crystal  space group  theory  remark  ΔEf [eV per atom]
strontium triarsenide  C2/m, No. 12  r2SCAN+SOC  doubtful: it includes the strain energy of another functional's geometry  -0.7